r²SCAN+U predicts that Bi2CoMnO6 in R3, no. 146 has a unit-cell volume (hexagonal axes, 30 atoms) of 361.2 Å³ and a volume per atom of 12.04 Å³. MACE-MPA-0 (machine-learned potential) gives orthorhombic PtSi in Pnma, no. 62 a unit-cell volume (Z = 4) of 121.4 Å³. DFT-r2SCAN gives YMo6Se8 in R-3, no. 148 a unit-cell volume (hexagonal axes) of 927.0 Å³ and a number of atoms in the cell of 45. SevenNet-l3i5 (machine-learned potential) predicts that GaInO2 in R-3m has a unit-cell volume (hexagonal axes) of 178.9 Å³, a number of formula units Z of 3 and a volume per atom of 14.91 Å³. DFT-r2SCAN predicts that Cd2Hg3STe4 in R3m, no. 160 has a unit-cell volume (hexagonal axes) of 999.3 Å³ and a number of formula units Z of 3. DFT (LDA) predicts that WZ GaAs has a unit-cell volume of 90.00 Å³ and a number of atoms in the cell of 4. PET-OMat-S (machine-learned potential) predicts that Pt2CdGa in P4/mmm, no. 123 has a unit-cell volume of 65.43 Å³ and a number of atoms in the cell of 4. PET-OMat-S (machine-learned potential) gives Ti5Co4Al in P4/mmm, no. 123 a unit-cell volume of 138.6 Å³ and a number of formula units Z of 1. DFT-PBEsol predicts that BaB2SiTe6 in P1, no. 1 has a unit-cell volume of 279.4 Å³, a number of atoms in the cell of 10 and a volume per atom of 27.94 Å³. DFT-r2SCAN gives Nb5Ga3 in I4/mcm, no. 140 a unit-cell volume (Z = 4) of 537.9 Å³. DFT-HSE06 predicts that Ti4CoAl3 in Cm has a unit-cell volume (16 atoms) of 244.9 Å³. DFT-r2SCAN gives ordered Mg1.5Cd0.5Pb in P-4m2, no. 115 a unit-cell volume of 161.2 Å³, a number of atoms in the cell of 6 and a volume per atom of 26.87 Å³. DFT-HSE06 predicts that Ni3GaC in R-3m, no. 166 has a unit-cell volume (hexagonal axes) of 156.5 Å³ and a number of formula units Z of 3. r²SCAN+SOC predicts that Pd2CuSn in I4/mmm, no. 139 has a unit-cell volume (8 atoms) of 122.5 Å³ and a volume per atom of 15.32 Å³. r²SCAN+U gives TlCeIn2Br6 in R3, no. 146 a unit-cell volume (hexagonal axes, Z = 3) of 1199 Å³. DFT-r2SCAN predicts that LuOCl in Pmmn, no. 59 has a unit-cell volume of 129.4 Å³ and a number of formula units Z of 2.